{"formula": "BiSbTe3", "sg": "R3m", "xc": "optB86b-vdW", "heat of formation [eV per atom]": -0.17}
{"formula": "NaGaH3BP2O10", "sg": "C2/c", "xc": "r2SCAN shifted to the HSE06 gap", "principal refractive index at 589 nm (axis inclined 49° to c)": 1.59, "refractive index at 589 nm for light polarized along b": 1.61, "principal refractive index at 589 nm (22° from a)": 1.64}
{"formula": "BTe", "sg": "R-3m", "xc": "r2SCAN+SOC", "electrical conductivity per relaxation time σ/τ of the undoped material at 900 K [×10¹⁸ per Ω m s]": 0.0014}
{"formula": "K3BaTa2W2O12", "sg": "Pn-3m", "xc": "r2SCAN", "total magnetic moment per atom [μB per atom]": 0.02}